| crystal | space group | method | result |
|---|---|---|---|
| CsY2CuTa4O14 | P21/c | hybrid DFT (HSE06) | cell volume 660.4 Å³; number of formula units Z 2 |
| Cu3K3As2 | #166 | r2SCAN+rVV10 | volume of the conventional unit cell (hexagonal axes) 571.9 Å³; number of formula units Z 3 |
| In4NP2As | Cm | r2SCAN+rVV10 | cell volume 371.4 Å³; number of atoms in the cell 16; volume per atom 23.21 Å³ |
| CsAgTe | P-6m2 | r2SCAN+rVV10 | unit cell volume 109.9 Å³; number of formula units Z 1 |
| Bi2Se | P-3m1 | r2SCAN+rVV10 | unit-cell volume (36 atoms) 1152 Å³; volume per atom 31.99 Å³ |
| PdNb | #129 | PET-OMat-S (machine-learned potential) | volume of the unit cell 67.49 Å³; number of formula units Z 2; volume per atom 16.87 Å³ |
| D03 WTa3 | #225 | DFT (r2SCAN) | volume of the conventional unit cell 277.9 Å³; number of atoms in the cell 16 |
| AlScMgO4 | #74 | MACE-MPA-0 (machine-learned potential) | volume of the conventional unit cell (28 atoms) 307.7 Å³; volume per atom 10.99 Å³ |